DFT results

Cd2 S1 Te1 (space group R3m) by AMSET without the carriers' screening of phonons (r2SCAN's bands fitted to HSE06's, with spin-orbit coupling) -> electron mobility at 900 K (AMSET) 70 cm2/V·s, maximum n-type power factor at 900 K (AMSET) 4.7 μW/(cm K²), Seebeck coefficient calculated with AMSET at 900 K and an electron concentration of 10¹⁹ cm⁻³ -210 μV/K, peak n-type ZT at 900 K with an assumed lattice thermal conductivity 0.33, electron mobility μe at 900 K along the second-highest-mobility axis (AMSET) 70 cm2/V·s, Fröhlich scattering rate for electrons in the pristine material at 900 K 132.2 per ps
TlScSe2 (space group R-3m), temperature: 900, bands: hse06, carriers: electrons, doping: 19 by AMSET without the carriers' screening of phonons (r2SCAN's bands fitted to HSE06's, with spin-orbit coupling) -> electron mobility at 900 K (AMSET) 4 cm2/V·s, electron mobility μe at 900 K along the second-highest-mobility axis (AMSET) 5 cm2/V·s, Fröhlich scattering fraction for electrons in the impurity-free crystal at 900 K 95 %, Fröhlich scattering rate for electrons in the pristine material at 900 K 423.1 per ps, AMSET carrier mobility at an n-type doping level of 10¹⁹ cm⁻³ and T = 900 K 4 cm2/V·s, AMSET n-type conductivity at 900 K for n = 10¹⁹ cm⁻³ 7 S/cm